Compound & Symmetry & System & Method & Result \\
\hline
Sc2VIr5B2 & P4/mbm, no. 127 & - & r2SCAN meta-GGA & 450 nm reflectance 51 %; 550 nm reflectance 54 %; 633 nm reflectance 54 %; 650 nm reflectance 53 % \\
ordered Mg0.75Zn0.25O & Pm-3m, no. 221 & (100)-oriented surface, Mg2O2-terminated, with MgZnO2 beneath, from the bulk band edges & HSE06 hybrid DFT & surface ionization energy 5.21 eV \\
LaY7O12 & C2/c, no. 15 & - & HSE06 hybrid DFT & ΔH_f -3.68 eV per atom \\
Sr4SnS5 & I4/mmm, no. 139 & - & WC & mean atomic volume 26.4 Å^3/atom \\
Sr6YSc(BO3)6 & R-3, no. 148 & - & HSE06 hybrid DFT & computed band gap 6.55 eV \\
ZrTeO5 & C2/c, no. 15 & p-type conduction & r2SCAN + SOC & Seebeck coefficient S at T = 300 K and doping concentration 1e+18 cm⁻³ 595 μV/K; Seebeck coefficient S at T = 300 K and doping concentration 1e+19 cm⁻³ 398 μV/K; Seebeck coefficient S at T = 300 K and doping concentration 1e+20 cm⁻³ 208 μV/K; Seebeck coefficient S at T = 300 K and doping concentration 1e+21 cm⁻³ 66 μV/K \\
BaGd2Cl8 & C2/m, no. 12 & - & r2SCAN+rVV10 & main component V_zz of the EFG tensor at Ba 6.15 ×10²¹ V/m²; EFG asymmetry (Ba) 0.65; magnitude of e²qQ/h at the Ba site 35.1 MHz; highest ν_NQR(Ba) 18.7 MHz; main component V_zz of the EFG tensor at Gd 7.44 ×10²¹ V/m²; EFG asymmetry (Gd) 0.11 \\
Pr2Cr3Co14 & R-3m, no. 166 & - & r2SCAN meta-GGA & mass density 8.18 g/cm^3 \\
Li5Ni3Co2O10 & P-1, no. 2 & - & r2SCAN+U & hull distance 43 meV atom⁻¹; mass density 4.87 g/cm^3 \\
Mg4HfIn5 & P4/mmm, no. 123 & - & r2SCAN meta-GGA & electronic DOS at the Fermi energy 0.43 per eV per atom \\
MgBe2SeS2 & Cc, no. 9 & under uniaxial strain of +1.2% in the [001] direction & CHGNet 0.3.0+D3(BJ) (machine-learned potential) & E_strain 0.452 meV atom⁻¹; applied uniaxial stress (σ > 0 for tension) 0.759 GPa \\
Fr2LiAl3F12 & R-3m, no. 166 & - & HSE06 hybrid DFT & computed minimum direct band gap 9.27 eV; bandgap calculated with spin–orbit coupling (SOC) 8.95 eV; computed E_g^dir (with SOC) 8.95 eV \\
AgCuF4 & I4/mcm, no. 140 & - & r2SCAN meta-GGA & electron DOS mass m_de 4.2 m₀; electron effective density of states (Nc) at 300 K 2.1e+20 cm⁻³; energy separation between the two lowest conduction bands 0.00 eV; effective hole mass 4.2 m₀; hole density-of-states effective mass 6.8 m₀; effective DOS N_v (T = 300 K) 4.4e+20 cm⁻³ \\
rubidium hexafluoroplumbate & P-3m1, no. 164 & - & r2SCAN meta-GGA & main component V_zz of the EFG tensor at Rb -1.73 ×10²¹ V/m²; EFG asymmetry (Rb) 0.00; magnitude of e²qQ/h at the Rb site 5.58 MHz; highest ν_NQR(Rb) 2.79 MHz; main component V_zz of the EFG tensor at Pb 9.97 ×10²¹ V/m²; EFG asymmetry (Pb) 0.00 \\
Nb2Re2S7Te & Pm, no. 6 & under uniaxial strain of +1% in the [010] direction & HISS & computed smallest direct gap 1.664 eV; harmonic mean of the directional hole effective masses 1.682 m₀ \\
CrAu4Zn3 & R-3m, no. 166 & - & r2SCAN meta-GGA & plasma energy ħω_p 5.17 eV; rms Fermi velocity ⟨v_F²⟩^(1/2) 7.63 ×10⁵ m/s; electrical resistivity times electron MFP 15.1 ×10⁻¹⁶ Ω m²; plasma frequency along the direction where it is lowest 4.37 eV; ω_p,max 5.53 eV; ρ_0λ along the best axis 13.4 ×10⁻¹⁶ Ω m² \\